{"formula": "B2 TiRu(100)", "case": "terminated by a half-occupied layer of Ru over Ti", "xc": "r²SCAN", "isotropic surface stress f (tensile positive) [N/m]": 3.1}
{"formula": "Co2NbSn", "sg": "Fm-3m", "case": "(111) surface, ending in half a plane of Nb over Co", "xc": "r²SCAN", "isotropic surface stress f (tensile positive) [N/m]": 1.1}
{"formula": "PdRhO2(01-12)", "sg": "R-3m", "case": "terminated by O over PdRh", "xc": "r²SCAN", "isotropic surface stress f (tensile positive) [N/m]": 1.2}
{"formula": "VWMo2(100)", "sg": "Fm-3m", "case": "terminated by a half-occupied layer of Mo over VW", "xc": "r²SCAN", "isotropic surface stress f (tensile positive) [N/m]": 1.7}
{"formula": "Ba2CrO4(010)", "sg": "P21/c", "case": "terminated by a half-occupied layer of Ba2O2 over Ba, pattern: 2 of 2 that end so", "xc": "r2SCAN+U", "isotropic surface stress f (tensile positive) [N/m]": 0.6}
{"formula": "Yb3Pd2Ga9(100)", "sg": "Immm", "case": "terminated by Yb3Pd2Ga9 over Yb3Pd2Ga9", "xc": "r²SCAN", "isotropic surface stress f (tensile positive) [N/m]": 1.9}
{"formula": "Ba5Bi2P", "sg": "C2/c", "case": "(100) surface, ending in half a plane of Ba over Ba and Bi", "xc": "r2SCAN+rVV10", "isotropic surface stress f (tensile positive) [N/m]": 0.7}
{"formula": "Fe3O4(110)", "sg": "Imma", "case": "terminated by a half-occupied layer of Fe over Fe2O4", "xc": "r²SCAN", "isotropic surface stress f (tensile positive) [N/m]": 0.7}